{"formula": "FePtP6", "sg": "C2/m", "xc": "PET-OMat-S (machine-learned potential)", "volume [A^3/atom]": 16}